- MgAl2GeN4 (space group I-42m): hybrid DFT (HSE06) calculated lowest direct bandgap 4.74 eV, calculated band gap with SOC 4.73 eV
- Nd2TiVO6 (space group C2/c): hybrid DFT (HSE06) (remark: 4f levels left out) calculated lowest direct bandgap 1.57 eV
- KThO(AsO4) (space group C2/c): hybrid DFT (HSE06) calculated lowest direct bandgap 4.56 eV, calculated band gap with SOC 4.43 eV, calculated lowest direct energy gap with spin–orbit effects 4.43 eV
- calcium selenate (space group Cmce): GW (G₀W₀@r²SCAN) calculated lowest direct bandgap 7.60 eV, VBM quasiparticle weight Z 0.79, renormalisation factor Z at the conduction-band minimum 0.84, calculated band gap with SOC 7.34 eV, calculated lowest direct energy gap with spin–orbit effects 7.60 eV
- calcium fluoride phosphate (space group P6_3/m): hybrid DFT (HSE06) calculated lowest direct bandgap 7.53 eV
- FeInO2Cl2 (space group Pmm2): hybrid DFT (HSE06) calculated lowest direct bandgap 3.46 eV
- RbPbLaCl6 (space group P-31c): hybrid DFT (HSE06) calculated lowest direct bandgap 5.79 eV, calculated band gap with SOC 4.82 eV, calculated lowest direct energy gap with spin–orbit effects 4.86 eV
- Pb2O3 (space group R-3c): hybrid DFT (HSE06) calculated lowest direct bandgap 1.96 eV, calculated band gap with SOC 1.33 eV, calculated lowest direct energy gap with spin–orbit effects 1.95 eV
- Ba2Be2O(BO3)2 (space group P-6c2): DFT (r2SCAN) calculated lowest direct bandgap 4.67 eV
- InSe2 (space group C2/m): r²SCAN+rVV10 calculated lowest direct bandgap 0.79 eV
- C18H17NO4 (space group P2_1): hybrid DFT (HSE06) calculated lowest direct bandgap 3.41 eV, calculated band gap with SOC 3.24 eV
- CoIn2Se4 (space group I-4): hybrid DFT (HSE06) calculated lowest direct bandgap 2.18 eV
- KNaLi2(SO4)2 (space group P2_12_12_1): DFT (r2SCAN) calculated lowest direct bandgap 6.21 eV
- BiMoSbO6 (space group C2): hybrid DFT (HSE06) calculated lowest direct bandgap 3.47 eV, density 6.56 g/cm^3, ΔE vs. competing phases 21 meV atom⁻¹
- WO2(SeO3) (space group P2_1/m): hybrid DFT (HSE06) calculated lowest direct bandgap 4.07 eV
- Cu2SiSe3 (space group Cmc2_1): hybrid DFT (HSE06) calculated lowest direct bandgap 1.75 eV, calculated band gap with SOC 1.69 eV
- BeAl3As3Se (space group Pmn2_1): HSEsol calculated lowest direct bandgap 2.41 eV, density 3.88 g/cm^3
- TiV3(PO4)6 (space group R3): hybrid DFT (HSE06) calculated lowest direct bandgap 2.07 eV
- ZnIn2Te3Se (space group P1): r²SCAN+rVV10 calculated lowest direct bandgap 1.27 eV, calculated band gap with SOC 1.06 eV
- C16H12Cl2OS (space group P2_1): r²SCAN+rVV10 calculated lowest direct bandgap 1.72 eV
- EuYb2SbI3 (space group P4/mmm): hybrid DFT (HSE06) calculated lowest direct bandgap 0.91 eV
- CsAuTe3 (space group C2/c): r²SCAN+rVV10 calculated lowest direct bandgap 1.06 eV, calculated band gap with SOC 0.84 eV
- AgFe3(SO4)2(OH)6 (space group R-3m): hybrid DFT (HSE06) calculated lowest direct bandgap 3.56 eV
- BaMnF5 (space group C2/c): hybrid DFT (HSE06) calculated lowest direct bandgap 4.50 eV